{"formula": "CaZn₆Ge₂", "sg": "#123", "xc": "DFT (PBEsol)", "conventional cell volume [Å³]": 149.6, "number of atoms in the cell": 9, "volume per atom [Å³]": 16.63}
{"formula": "V8Au", "sg": "I4/mmm", "xc": "HSE06 hybrid DFT", "conventional cell volume [Å³]": 242.2, "number of atoms in the cell": 18, "volume per atom [Å³]": 13.46}
{"formula": "PtRh2O4", "sg": "P21/c", "xc": "r2SCAN meta-GGA", "conventional cell volume [Å³]": 155.1, "number of formula units Z": 2}
{"formula": "BeCdO₂", "sg": "#31", "xc": "DFT (PBEsol)", "conventional cell volume [Å³]": 82.81, "number of atoms in the cell": 8}
{"formula": "Sb₃S₂", "sg": "#166", "xc": "r2SCAN meta-GGA", "conventional cell volume (hexagonal axes, Z = 3) [Å³]": 395.7}
{"formula": "SiC7", "sg": "Amm2", "xc": "DFT (PBE)", "conventional cell volume [Å³]": 111.0, "number of formula units Z": 2}
{"formula": "In2Au2Pd", "sg": "P-3m1", "xc": "MACE-MPA-0 (machine-learned potential)", "conventional cell volume (Z = 1) [Å³]": 106.8}
{"formula": "hcp Ca", "xc": "DFT (PBEsol)", "conventional cell volume (2 atoms) [Å³]": 81.50, "volume per atom [Å³]": 40.75}
{"formula": "Li₂HfV", "sg": "#47", "xc": "DFT (PBEsol)", "conventional cell volume (Z = 1) [Å³]": 66.18}
{"formula": "Ni₂BiSbAs₂", "sg": "#4", "xc": "DFT (PBEsol)", "conventional cell volume [Å³]": 219.2, "number of formula units Z": 2}
{"formula": "L21 Pd₂ZrSn", "xc": "DFT (PBEsol)", "conventional cell volume (16 atoms) [Å³]": 280.5}
{"formula": "MnP-type NiSi", "sg": "#62", "xc": "HSEsol", "conventional cell volume (8 atoms) [Å³]": 92.16}
{"formula": "WMoS2Te2", "sg": "P-6m2", "xc": "PET-OMAD-S+D3(BJ) (machine-learned potential)", "conventional cell volume (6 atoms) [Å³]": 116.0}
{"formula": "SnPb₃S₄", "sg": "#221", "xc": "DFT-LDA", "conventional cell volume [Å³]": 192.9, "number of formula units Z": 1}
{"formula": "Sc₈Si₄Te₃Se", "sg": "#166", "xc": "r2SCAN meta-GGA", "conventional cell volume (hexagonal axes, 48 atoms) [Å³]": 1083, "volume per atom [Å³]": 22.57}
{"formula": "CaSc₂Pt₃", "sg": "#123", "xc": "r2SCAN meta-GGA", "conventional cell volume [Å³]": 113.1, "number of formula units Z": 1}